With r2SCAN, we obtain for ScTiB4 (Immm) a computed VBM–CBM gap of 0.00 eV. With BEEF-vdW, we obtain for Ca2CdTe2S (Immm) a min. optical phonon freq. at Γ (imag. as negative) of -68.72 cm^-1. With r2SCAN, we obtain for Hf2CP (P63/mmc) a Hf-projected ⟨ωph⟩ of 138 cm^-1, a C-projected ⟨ωph⟩ of 512 cm^-1 and a P-projected ⟨ωph⟩ of 320 cm^-1. Calculations on RbLiCl2 (Cmcm) with AFQMC on cohesion (with the RPA's size correction) yield an AFQMC cohesive energy of 3.47 eV/atom and a correlation share of E_coh of 24.4 %. Calculations on a neutral Bi vacancy defect (site 1 of 3) in ScBi3S6 (P21/m) (40 atoms per supercell) with HSE06 yield a computed width of the largest electronic gap close to EF of 1.393 eV and a computed occupied-unoccupied gap of 0.000 eV. Calculations on a Ga2Ti7O6(010) slab (C2/m) (terminated by Ga2Ti7O6 over Ga2Ti7O6) with r2SCAN yield a specific surface energy of 1.83 J/m². With HSE06, we obtain for neutral antisite Zn on the In sublattice in ZnIn2 (Fm-3m) (Zn-rich limit, 24-atom supercell) (remark: doubtful: it includes the strain energy of another functional's geometry) a formation energy of 0.21 eV. With r2SCAN, we obtain for a CuTaS3(101) slab (Pnma) (terminated by Cu over S, from the bulk band edges) an E_vac − E_CBM of 4.72 eV. Calculations on Ni2VS3 (P21/m) with r2SCAN+rVV10 yield a Bader partial charge averaged over Ni sites of 0.36 e, a Bader partial charge averaged over V sites of 1.44 e and a Bader partial charge averaged over S sites of -0.72 e. With GW (G0W0@r2SCAN), we obtain for Ga4SnO7 (Pmn21) a computed VBM–CBM gap of 4.89 eV. Calculations on BaCa(CO3)2 (barium calcium carbonate) (P321) (absolute temperature 300 K) with r2SCAN yield a phonon thermal conductivity parallel to c of 1.6 W/(m K). Calculations on CuTa2O6 (copper(II) tantalate) (P-1) with r2SCAN+U yield an antiferromagnetic transition temperature of 8.9 K, a magnetic ordering temperature in the mean-field approximation of 23 K, a θCW of -30 K, a magnon bandwidth of 14 meV, a speed of the fastest magnons of 12 km/s and a min. magnon speed of 0.37 km/s. With r2SCAN+rVV10, we obtain for NaAgPo (P4/nmm) a Bader partial charge averaged over Na sites of 0.83 e, a Bader partial charge averaged over Ag sites of 0.00 e and a Bader partial charge averaged over Po sites of -0.83 e. With BEEF-vdW, we obtain for Cs2TeI6 (cesium tellurium iodide) (Fm-3m) a ΔHf of -0.87 eV/atom. Calculations on substitutional F on the O site in alpha-quartz-type boron arsenate (Wyckoff 6c, x = 0.08, y = 0.69, z = 0.78) with HSE06 yield a (+/-) level relative to the valence band maximum of 3.90 eV and a (+/-) level's depth below the conduction band minimum of 2.67 eV. Calculations on the Al-Zn pair (Al_Ga–Zn_Ga) in InGaZnO4 (IGZO) (P2/m) (modeled as an ordered alloy) with HSE06 yield a total magnetisation (charge state 0) of 1 μ_B and a total magnetisation (charge state -1) of 0 μ_B. With r2SCAN, we obtain for Rb4PaO5 (I4) a saturation magnetisation μ_0M_s of 0.055 T. With r2SCAN with spin–orbit coupling, we obtain for electrons as charge carriers in Pt3Ge (I4/mcm) (remark: The undoped crystal's own electrons and holes change the coefficient by 10 μV/K or more up to 10²⁰ per cm³ at 300 K, up to 10²¹ at 600 K and up to 10²¹ at 900 K, and the second set's often at heavier doping and lower temperature too. Those values, of which some even have their sign reversed, hang on the overlap, and on giving electrons and holes the same relaxation time. HSE06 gives these bands no gap) a thermoelectric power (TEP) at 900 K with doping of 1e+18 per cubic centimetre of 18 μV/K, a thermoelectric power (TEP) at 900 K with doping of 1e+19 per cubic centimetre of 17 μV/K, a thermoelectric power (TEP) at 900 K with doping of 1e+20 per cubic centimetre of 12 μV/K and a thermoelectric power (TEP) at 900 K with doping of 1e+21 per cubic centimetre of -38 μV/K. Calculations on FeCo2Pb3 (Pmma) with r2SCAN yield a computed VBM–CBM gap of 0.00 eV. With r2SCAN with spin–orbit coupling, we obtain for YSc3Te6 (P21/m) a valence-band spin splitting of 0.00 meV, a VB spin-splitting coefficient α of 0.00 eV Å, a conduction-electron spin splitting of 0.00 meV and a conduction-band spin-splitting constant α of 0.00 eV Å. With r2SCAN, we obtain for NbSiSe (P4/nmm) an atomic volume of 19.1 Å³ per atom. Calculations on TiMnCoSn (F-43m) (biaxially strained by +3% in the (001) plane) with r2SCAN yield a min. optical phonon freq. at Γ (imag. as negative) of 202.0 cm^-1. Calculations on Sn5SiP6 (Cm) with HSE06+D3(BJ) (remark: doubtful) yield a computed VBM–CBM gap of 0.23 eV. With PBEsol, we obtain for Ba3Ti2S6 (I4/mmm) (+1% biaxial strain in the (001) plane, other dimensions held) a net magnetic moment μ of 0.04 μ_B/atom. With r2SCAN with HSE06 band edges, we obtain for substitutional Zr on the La site in La4SiO8 (Pnma) (Wyckoff 4c, x = 0.01, y = 0.25, z = 0.01) a PL band width W(300 K) for hole capture by the 0 state of 0.60 eV. Calculations on corundum-type Mg4Ta2O9 (P-3c1) with MS2 yield a ΔHf of -2.90 eV/atom. With r2SCAN, we obtain for neutral antisite Pd on the Rh sublattice (next to 3 In, 1 Pd, 3 Rh and 4 Y) in Y2Rh3PdIn2 (P3m1) (32 atoms per supercell) a mean density of states in a window of roughly ±0.4 eV centred on EF of 0.559 states/eV per atom. With PBEsol+DMFT at 600 K with a fixed double counting, we obtain for Sc2VCr2Ge4 (Pnma) (double counting: fixed, bands: pbesol, kelvin: 600) a proportion of states on the magnetic ions at the poorer edge of the DMFT band gap, defined as 0 if the gap is absent or set by a broad band of 0.00 %. With r2SCAN, we obtain for NaReO2F2 (Cmcm) a highest spin moment in any atom-centred sphere of 0.26 μ_B. With r2SCAN, we obtain for GeSi2N4 (P-3m1) a mass density of 4.30 g/cc, an E_hull (compound itself excluded from the hull) of 119 meV atom⁻¹ and a cohesion energy of 5.41 eV/atom. Calculations on PdPt2Bi2 (R-3m) with HSE06 yield a computed VBM–CBM gap of 0.00 eV. With HSE06, we obtain for Sc2SiTe (I41/amd) a computed VBM–CBM gap of 0.00 eV.